DFT results

mBEEF gives tetragonal RbKCdTe2 (space group I-4m2) a direction-averaged hole mass mh (harmonic mean) of 0.763 m_0.

r2SCAN+D3(BJ)-ATM gives tetragonal K2HfCl4Br2 (space group I4/m) (remark: doubtful) a direction-averaged hole mass mh (harmonic mean) of 2.017 m_0.

LDA gives monoclinic Sc8Se7S5 (space group C2) a direction-averaged hole mass mh (harmonic mean) of 0.332 m_0.

SCAN gives tetragonal Rb2TeO2F4 (space group I4/m) (remark: doubtful) a direction-averaged hole mass mh (harmonic mean) of 5.761 m_0.

PBEsol predicts that ScCuOSe (space group R-3m) has a direction-averaged hole mass mh (harmonic mean) of 0.535 m_0.

rVV10 predicts that cubic krypton (Kr) (space group Im-3m) (remark: doubtful) has a direction-averaged hole mass mh (harmonic mean) of 1.681 m_0.

r2SCAN+rVV10 gives Be3Zn3Se5Te (space group P3m1) a direction-averaged hole mass mh (harmonic mean) of 0.328 m_0.

HLE17 gives triclinic Cu2InAlOSe3 (space group P1) (remark: doubtful) a direction-averaged hole mass mh (harmonic mean) of 1.322 m_0.

vdW-DF2 gives MoW3S7Te (space group P3m1) a direction-averaged hole mass mh (harmonic mean) of 1.237 m_0.

r2SCAN predicts that monoclinic Sr5MgSe4S2 (space group C2/m) has a direction-averaged hole mass mh (harmonic mean) of 0.493 m_0 and a highest phonon frequency at q = 0 for the cell used in the calculation of 239.2 cm-1.

vdW-DF2 predicts that monoclinic barium pyrovanadate (Ba2V2O7) (space group C2/m) has a direction-averaged hole mass mh (harmonic mean) of 3.022 m_0 and a highest phonon frequency at q = 0 for the cell used in the calculation of 847.9 cm-1.

LDA gives YBrClI (space group P-1) (+1% uniaxial strain along [010]) a direction-averaged hole mass mh (harmonic mean) of 3.579 m_0.

LDA gives monoclinic ScGe2SbSeS4 (space group Cm) (remark: doubtful) a direction-averaged hole mass mh (harmonic mean) of 0.326 m_0.

vdW-DF3-opt2 predicts that triclinic C12H18Cd2Cl4N6Te2 (space group P-1) (remark: doubtful) has a direction-averaged hole mass mh (harmonic mean) of 1.602 m_0.

rVV10 gives monoclinic Sb2O2Se (space group P21/m) a direction-averaged hole mass mh (harmonic mean) of 1.578 m_0 and a highest phonon frequency at q = 0 for the cell used in the calculation of 561.5 cm-1.

PBEsol+D3 gives rhombohedral Na5HCl4 (space group R-3m) a direction-averaged hole mass mh (harmonic mean) of 2.507 m_0.

PBEsol gives hexagonal rubidium dichloroiodide (RbICl2) (space group P63/mmc) a direction-averaged hole mass mh (harmonic mean) of 2.071 m_0.

PBEsol predicts that tetragonal BaTiN2 (space group P4/nmm) (remark: doubtful: two programs disagree under PBEsol) has a direction-averaged hole mass mh (harmonic mean) of 0.870 m_0.

r2SCAN predicts that rhombohedral Pb2Zn3S2Te3 (space group R3m) has a direction-averaged hole mass mh (harmonic mean) of 0.343 m_0.

rVV10 predicts that monoclinic C14H8Se2 (space group P21/c) (+1% biaxial strain in the (100) plane) (remark: doubtful) has a direction-averaged hole mass mh (harmonic mean) of 2.146 m_0.

rev-vdW-DF2 gives orthorhombic lanthanum tantalate (LaTaO4) (space group Pbca) (-2.4% biaxial strain in the (001) plane) a direction-averaged hole mass mh (harmonic mean) of 2.553 m_0.

PBEsol gives monoclinic Tl3In2I5 (space group C2/m) (remark: doubtful) a direction-averaged hole mass mh (harmonic mean) of 0.296 m_0.

PBEsol+D3(BJ) predicts that tetragonal Ga2AlNP2 (space group I-4m2) has a direction-averaged hole mass mh (harmonic mean) of 0.261 m_0.

optPBE-vdW gives monoclinic ZrSn2S2Se4 (space group Cm) (remark: doubtful: the gap is so narrow that the bands may be inverted) a direction-averaged hole mass mh (harmonic mean) of 0.431 m_0.

r2SCAN+SOC predicts that orthorhombic Rb2AuI (space group Cmcm) has a direction-averaged hole mass mh (harmonic mean) of 1.216 m_0.

HSE06+D3(BJ) predicts that triclinic Si2H7N3O2 (space group P-1) (remark: doubtful) has a direction-averaged hole mass mh (harmonic mean) of 3.201 m_0.

r2SCAN predicts that tetragonal KAlGeO4 (space group I-4) has a direction-averaged hole mass mh (harmonic mean) of 3.566 m_0.

r2SCAN gives AgGaGeSe4 (space group I-4) a direction-averaged hole mass mh (harmonic mean) of 1.186 m_0.

SCAN gives monoclinic zinc metaborate (ZnB2O4) (space group C2/c) a direction-averaged hole mass mh (harmonic mean) of 1.804 m_0.

r2SCAN+D4+SOC gives K3Rb3H4F2 (space group C2) a direction-averaged hole mass mh (harmonic mean) of 1.522 m_0.

PBEsol predicts that rhombohedral InAl4As4Sb (space group R3m) (+1% biaxial strain in the (0001) plane, other dimensions held) has a direction-averaged hole mass mh (harmonic mean) of 0.201 m_0, a strain-induced change in total energy of 2.341 meV/atom and a half-trace of the in-plane stress tensor (compression negative) of 1.482 GPa.

AK13 gives cubic KBaP (space group F-43m) (-1.2% biaxial strain in the (110) plane) (remark: doubtful) a direction-averaged hole mass mh (harmonic mean) of 1.873 m_0.